We ran r2SCAN+U on KCoF4 in P4/mbm, tetragonal and found that its volume of the conventional unit cell is 173.3 Å³ and its number of formula units Z is 2.
We ran revTPSS on In4Al2PSb5 in P3m1, trigonal and found that its volume of the conventional unit cell (12 atoms) is 377.8 Å³.
We ran DFT-PBE on Ge5STe4 in I4/mmm and found that its volume of the conventional unit cell (20 atoms) is 517.7 Å³.
When Fr2CsK3Br6 in C2/m, monoclinic is calculated with PET-MAD-S 1.6+D3(BJ) (machine-learned potential), the volume of the conventional unit cell (24 atoms) is 1011 Å³ and the volume per atom is 42.11 Å³.
When Th5Sb3 in P63/mcm, hexagonal is calculated with DFT-PBEsol, the volume of the conventional unit cell (Z = 2) is 471.2 Å³.
We ran DFT-r2SCAN on TaV2Co5 in Cmmm, orthorhombic and found that its volume of the conventional unit cell (Z = 2) is 187.2 Å³ and its volume per atom is 11.70 Å³.
We ran DFT-r2SCAN on strontium zirconate in P63/mmc, hexagonal and found that its volume of the conventional unit cell (10 atoms) is 156.8 Å³.
We ran DFT-r2SCAN on NiVO4 in C2/m, monoclinic and found that its volume of the conventional unit cell (Z = 4) is 262.6 Å³.